Cu5Al (Amm2) by r2SCAN => states at the Fermi level 0.26 per eV per atom
V2Pd9Te (P4/mmm) by r2SCAN => mean Bader basin volume (V) 10.2 Å³, mean Bader basin volume (Pd) 16.0 Å³, mean Bader basin volume (Te) 19.5 Å³
Ca8P5Br (I-4) by HSE06 => computed least direct gap 2.45 eV, computed band gap with spin-orbit coupling 2.43 eV
copper rhodium sulfide CuRhS2 (P-3m1) by PBEsol => highest zone-centre vibration of the computed cell 336.5 cm⁻¹
ZnSiSe3 (R-3) by optB86b-vdW (remark: doubtful: it includes the strain energy of another functional's geometry) => formation energy -0.36 eV per atom
ordered KFeSe0.5S1.5 (P1) by r²SCAN+rVV10 => hole mass (at 15° from a) 0.73 m_e, hole mass (at 6° from [01−1]) 1.3 m_e, hole mass (at 10° from [111]) 5.6 m_e
K2PbF6 (P-3m1) by r2SCAN => bulk modulus 30 GPa
Nb2Al intermetallic (I4/mmm) by PBEsol => lowest optical phonon at the zone centre (negative if imaginary) 179.3 cm⁻¹
sodium magnesium hafnium oxide Na2MgHfO4 (P2/m) by r2SCAN => energy above hull 39 meV/atom, cohesive energy 5.54 eV/atom, density 5.65 g/cm³, formation energy with spin-orbit coupling -2.839 eV/atom
ordered Mg0.5Hg0.5Te (R3m), (11-20) slab, top layer MgHgTe2, then MgHgTe2 by r²SCAN+rVV10 => surface energy 0.36 J/m²
ordered Hf0.5Ti0.5VGe (Cmcm) by LDA (remark: doubtful: it includes the strain energy of another functional's geometry) => energy relative to the I4mm order 1.763 meV/atom
ordered Ba1.5Ca0.5RhO4 (P-3m1) by PBEsol+DMFT => largest lasting moment of a d shell in the paramagnet 0.646 μB, largest instantaneous moment of a d shell 1.376 μB
Ba2PdCuZn6 intermetallic (Fm-3m) by r2SCAN => volume 22.5 Å³ per atom
CsScGeCl6 (P312) by r²SCAN+rVV10 => mean Bader charge (Cs) 0.90 e, mean Bader charge (Sc) 2.01 e, mean Bader charge (Ge) 1.21 e, mean Bader charge (Cl) -0.69 e
P63mc PbI2(0001) [4H polytype]/F-43m CdTe(111)A stack, lattice match 2 by r²SCAN+rVV10 => work of separation 0.244 J/m², shortest distance across 3.44 Å, interface dipole -0.353 eV
calcium silver vanadium oxide CaAg2V4O12 (P4/nbm), 600 K by r2SCAN => median free path (heat carriers) 2.8 nm, median speed (heat carriers) 2.1 km/s, median lifetime (heat carriers) 1.8 ps
RbMgMnCl6 (C2) by r²SCAN+U+rVV10 shifted to the HSE06 gap => refractive index at 589 nm (at 30° from a) 1.54, refractive index at 589 nm (at 32° from c) 1.84, refractive index at 589 nm (along b) 1.88
Ba5In2Sn (Fmmm) by r2SCAN => lattice constant a 12.73 Å, lattice constant b 12.73 Å, lattice constant c 17.56 Å
Y3(BO3)S3 (P-1) by r2SCAN => vibrational free energy (50 K) 66 meV/atom, vibrational free energy (100 K) 64 meV/atom, vibrational free energy (200 K) 53 meV/atom, vibrational free energy (298 K) 33 meV/atom, vibrational free energy (600 K) -63 meV/atom, vibrational free energy (1000 K) -245 meV/atom
Sc3CuGa2 (P-3m1) by r2SCAN => resistivity times mean free path along worst axis 25.1 ×10⁻¹⁶ Ω m²
interface of InGaSb (In fraction 0.125) with AlGaSb (Al fraction 0.875), (001) orientation, at the in-plane lattice constant of InAs by HSE06 + spin-orbit coupling => electron barrier from the first layer into the second 0.457 eV, hole barrier from the first layer into the second 0.433 eV, computed first layer's gap 0.468 eV, computed second layer's gap 1.358 eV
CoAl(110) on HfO2(111) (baddeleyite structure) by r²SCAN+rVV10 (remark: this method failed a lab check: a work of adhesion's change between two substrates) => work of separation 1.40 J/m², work of adhesion (at most twice the metal's surface energy) 1.40 J/m², contact angle 118 degrees
titanium trisulphide (TiS3) (Cmcm), +0.75% (010) biaxial strain by HSE06+D3(BJ) => computed band gap 0.96 eV [expt.: unstrained TiS3 (P21/m): band gap 1.3 eV]
Sr2Zn3Al5 (Ibam) by r2SCAN => elastic constant (C44) 53.2 GPa, elastic constant (C55) 48.5 GPa, elastic constant (C66) 48.6 GPa
indium tin chloride InSnCl3 (R-3) by r²SCAN+rVV10 => computed band gap 2.86 eV
Ti3Cu4Al2 intermetallic (P-3m1) by r2SCAN => shear modulus 64.6 GPa, Young's modulus 168 GPa, Poisson ratio 0.30, density 5.99 g/cm³, hydrostatic bulk modulus 140 GPa, universal anisotropy index 1.6
barium copper tin arsenide BaCuSnAs2 (C2/m) by r²SCAN+rVV10 => interband ε2 (0.5 eV) 31, interband ε2 (0.75 eV) 14, interband ε2 (1 eV) 8.6, interband ε2 (1.25 eV) 9.1, interband ε2 (1.5 eV) 6.2, interband ε2 (2 eV) 13
cubic potassium hexabromotellurate(IV) by r²SCAN+rVV10 => mean Bader basin volume (K) 24.5 Å³, mean Bader basin volume (Te) 19.0 Å³, mean Bader basin volume (Br) 38.6 Å³
YAgSSe (Cmm2), +1.5% uniaxial strain along [010] by r2SCAN => lowest optical phonon at the zone centre (negative if imaginary) 32.63 cm⁻¹
scandium nickel ruthenium boride ScNi2RuB (P4/mmm) by r2SCAN => quadrupole coupling size (Ni) 4.95 MHz, highest NQR line (Ni) 2.84 MHz, field gradient Vzz (Ru) -9.38 ×10²¹ V/m², field gradient's asymmetry (Ru) 0.00, quadrupole coupling size (Ru) 104 MHz, highest NQR line (Ru) 31.3 MHz
palladium(II) oxide chloride (Pd2OCl2) (I41/amd) by r2SCAN => mean electron effective mass 1.70 electron masses
titanium rhodium iridium arsenide Ti2RhIrAs2 (Pm), Si dopant on an As site (Si(As)), 1b site (0.62, 0.5, 0.38) by r²SCAN with HSE06 band edges => transition level above valence band (0/-1) 0.02 eV, transition level below conduction band (0/-1) 1.71 eV